We ran r2SCAN on Pd8SbAs2 [C2/m] and found that its G is 32.4 GPa, its Young's modulus is 90.5 GPa, its Poisson's ratio ν is 0.40, its calculated density is 10.7 g/cm³, its hydrostatic bulk modulus is 146 GPa and its A^U is 1.0.

When HgCdO2 [C2/m] is calculated with r2SCAN, the G is 14 GPa and the Young's modulus is 39 GPa.

When CrIr2Zn2 [I4/mmm] is calculated with r2SCAN, the G is 86.8 GPa, the Young's modulus is 227 GPa, the Poisson's ratio ν is 0.31, the calculated density is 13.9 g/cm³, the hydrostatic bulk modulus is 193 GPa and the A^U is 2.9.

When tetragonal LuCr4Al8 [I4/mmm, No. 139] is calculated with r2SCAN, the G is 86.0 GPa, the Young's modulus is 200 GPa, the Poisson's ratio ν is 0.16, the calculated density is 4.79 g/cm³, the hydrostatic bulk modulus is 98.3 GPa and the A^U is 0.07.

We ran r2SCAN on tetragonal AuInGa [P4/nmm, No. 129] and found that its G is 22.5 GPa, its Young's modulus is 61.5 GPa, its Poisson's ratio ν is 0.37, its calculated density is 9.92 g/cm³, its hydrostatic bulk modulus is 76.6 GPa and its A^U is 0.23.

When monoclinic PdTe5 [P2/m, No. 10] is calculated with r²SCAN+rVV10, the G is 20.6 GPa, the Young's modulus is 53.1 GPa, the Poisson's ratio ν is 0.29, the calculated density is 7.19 g/cm³, the hydrostatic bulk modulus is 38.3 GPa and the A^U is 1.6.

When monoclinic TaV2Te6 [C2/m, No. 12] is calculated with r²SCAN+rVV10, the G is 21.6 GPa, the Young's modulus is 53.7 GPa, the Poisson's ratio ν is 0.24, the calculated density is 7.36 g/cm³, the hydrostatic bulk modulus is 33.2 GPa and the A^U is 1.3.

When Fe4Co8Ga3Si [R-3m] is calculated with r2SCAN, the G is 110 GPa and the Young's modulus is 281 GPa.

When CaHfSb [P4/nmm] is calculated with r²SCAN+rVV10, the G is 41.5 GPa, the Young's modulus is 104 GPa, the Poisson's ratio ν is 0.25, the calculated density is 7.29 g/cm³, the hydrostatic bulk modulus is 68.7 GPa and the A^U is 0.51.

When ScHfCoNi [F-43m] is calculated with r2SCAN, the G is 68.1 GPa, the Young's modulus is 173 GPa, the Poisson's ratio ν is 0.27, the calculated density is 8.97 g/cm³, the hydrostatic bulk modulus is 127 GPa and the A^U is 0.01.

When monoclinic YAg2O4 [C2/c, No. 15] is calculated with r2SCAN, the G is 54 GPa and the Young's modulus is 146 GPa.

We ran r2SCAN on trigonal CaPb5 [P-3m1, No. 164] and found that its G is 14 GPa and its Young's modulus is 39 GPa.

We ran r2SCAN on cubic Ba4Ir6O19 [I23, No. 197] and found that its G is 48 GPa and its Young's modulus is 128 GPa.

We ran PBEsol on rhombohedral Zn8Ga15WO32 [R-3m, No. 166] and found that its G is 76 GPa and its Young's modulus is 199 GPa.

We ran r2SCAN on SrCaGe4 [Immm] and found that its G is 24.4 GPa, its Young's modulus is 62.7 GPa, its Poisson's ratio ν is 0.28, its calculated density is 4.71 g/cm³, its hydrostatic bulk modulus is 47.1 GPa and its A^U is 0.93.

We ran r²SCAN+rVV10 on rhombohedral In3Ga4O9(AsO4) [R-3, No. 148] and found that its G is 59 GPa and its Young's modulus is 155 GPa.